Simulation summary

PBEsol+DMFT gives orthorhombic Au7AgCoSn3 (Imm2) an electronic heat capacity coefficient γ of 56.05 mJ/(mol K²).

PBEsol+DMFT predicts that monoclinic TiCo5 (Cm) (+1.5% (010) biaxial strain, out-of-plane dimension fixed) has an electronic heat capacity coefficient γ of 58.692 mJ/(mol K²).

PBEsol+DMFT predicts that tetragonal Ba2IrRhNb2F2 (P-4m2) has an electronic heat capacity coefficient γ of 31.904 mJ/(mol K²).

PBEsol+DMFT predicts that orthorhombic trititanium aluminide (Ti3Al) (Fmmm) has an electronic heat capacity coefficient γ of 12.452 mJ/(mol K²).

PBEsol+DMFT predicts that Zr3Ti2Zn (P4/mmm) has an electronic heat capacity coefficient γ of 25.890 mJ/(mol K²).

PBEsol+DMFT gives the (10-11) facet of hexagonal triiron aluminide (Fe3Al) (P63/mmc) (9.0 Å slab) an electronic heat capacity coefficient γ of 114.52 mJ/(mol K²).

PBEsol+DMFT gives monoclinic Nb2Pt (C2/m) an electronic heat capacity coefficient γ of 5.613 mJ/(mol K²).

PBEsol+DMFT predicts that MoAl2 (Cmcm) has an electronic heat capacity coefficient γ of 2.586 mJ/(mol K²).